Computed values

Compound & Space group & Method & Volume of the unit cell [Å³] & Number of atoms in the cell \\
\hline
BaSe3S4 & P-1 & r2SCAN+rVV10 & 432.5 & 16 \\